First-principles data

Compound	Symmetry	Theory	Remark	Result
KCdN3O6	R3	DFT (r2SCAN)	-	cell volume (hexagonal axes, 33 atoms) 450.3 Å³
Be3ZnTe3S	R3m	hybrid DFT (HSE06)	-	cell volume (hexagonal axes) 519.8 Å³; number of formula units Z 3; volume per atom 21.66 Å³
Pt2Si3	P63/mmc	PET-OMAD-S (machine-learned potential)	-	cell volume (Z = 2) 158.0 Å³; volume per atom 15.80 Å³
TlInCdGeSe4	I222, orthorhombic	DFT-PBEsol	-	cell volume 414.6 Å³; number of formula units Z 2
MgCdSc4O8	F-43m, cubic	DFT-PBEsol	-	cell volume 696.0 Å³; number of atoms in the cell 56
MgCd2HgTe4	Cm	SevenNet-l3i5+D3(BJ) (machine-learned potential)	-	cell volume 552.0 Å³; number of formula units Z 2; volume per atom 34.50 Å³
CoInAl4	Pmma	DFT (r2SCAN)	-	cell volume (12 atoms) 196.6 Å³
LaAgO2	R-3m, rhombohedral	DFT (r2SCAN)	-	cell volume (hexagonal axes, Z = 3) 232.5 Å³
Zr3Pt3Al2Ga	Amm2, orthorhombic	DFT (r2SCAN)	doubtful: it relaxed to a cell whose proportions differ from the given one's by over 8%	cell volume (Z = 2) 319.0 Å³
Ti2Mn2C3	C2/m, monoclinic	DFT (r2SCAN)	-	cell volume (Z = 2) 148.0 Å³
Cr5Ir4	I4/mmm, tetragonal	r²SCAN+rVV10	-	cell volume (Z = 2) 228.5 Å³; volume per atom 12.69 Å³
GaAl7	R-3m, rhombohedral	PET-OMAD-S (machine-learned potential)	-	cell volume (hexagonal axes) 390.8 Å³; number of formula units Z 3; volume per atom 16.28 Å³
Mg3Se2S	Cc, monoclinic	r²SCAN+rVV10	-	cell volume 595.2 Å³; number of atoms in the cell 24
HfAgCu4	F-43m, cubic	DFT (r2SCAN)	-	cell volume (Z = 4) 328.5 Å³; volume per atom 13.69 Å³
TiGe3C4	R3m, rhombohedral	vdW-DF-cx	-	cell volume (hexagonal axes) 299.8 Å³; number of atoms in the cell 24; volume per atom 12.49 Å³
Ag2CuGaF6	C2/m, monoclinic	SevenNet-l3i5 (machine-learned potential)	-	cell volume (20 atoms) 297.7 Å³
RbNa2CrH6	Pnnm, orthorhombic	DFT (r2SCAN)	-	cell volume (Z = 2) 269.8 Å³; volume per atom 13.49 Å³
Cu2CoMnS4	I-42m, tetragonal	DFT (r2SCAN)	-	cell volume (32 atoms) 579.5 Å³; volume per atom 18.11 Å³
C11b tungsten disilicide	-	SevenNet-0 (machine-learned potential)	-	cell volume (Z = 2) 82.21 Å³; volume per atom 13.70 Å³
ZrWTe8	P422, tetragonal	PET-OMat-S (machine-learned potential)	-	cell volume 303.3 Å³; number of atoms in the cell 10
Tl2Pb2O3	C2/c	DFT (r2SCAN)	-	cell volume 634.5 Å³; number of atoms in the cell 28
LaYOs4B4	F222, orthorhombic	DFT (r2SCAN)	-	cell volume (Z = 4) 599.6 Å³; volume per atom 14.99 Å³
InGa2AlP4	P-42m	DFT (r2SCAN)	-	cell volume 172.6 Å³; number of formula units Z 1
Cd2GeSe4	Aem2, orthorhombic	DFT (r2SCAN)	-	cell volume 764.7 Å³; number of formula units Z 4